DFT-PBE gives indium in Fm$\bar{3}$m a unit cell volume (4 atoms) of 109.8 Å³ and a volume per atom of 27.45 Å³. DFT-r2SCAN gives Bi1 Rh1 S1 in P2$_1$3 a unit cell volume (12 atoms) of 236.4 Å³. MACE-MPA-0 (machine-learned potential) gives Nb1 Pt1 in P4/mmm a unit cell volume (Z = 1) of 32.99 Å³ and a volume per atom of 16.50 Å³. PET-OMat-S (machine-learned potential) predicts that C1 Ge1 Si9 Sn3 in Cm has a unit cell volume of 600.4 Å³ and a number of atoms in the cell of 28. DFT-PBE predicts that GdFeO3-type barium zirconium sulfide has a unit cell volume of 505.8 Å³ and a number of atoms in the cell of 20. PET-OMat-S (machine-learned potential) predicts that Ga2 In1 P3 in C222$_1$ has a unit cell volume of 542.3 Å³, a number of formula units Z of 4 and a volume per atom of 22.60 Å³. DFT-r2SCAN predicts that Ga2 Ir1 Mn2 Ni3 in P$\bar{4}$m2 has a unit cell volume (8 atoms) of 100.4 Å³ and a volume per atom of 12.55 Å³. PET-OMat-S (machine-learned potential) gives Cd1 In1 Pd1 Ru1 in F$\bar{4}$3m a unit cell volume of 275.5 Å³ and a number of formula units Z of 4.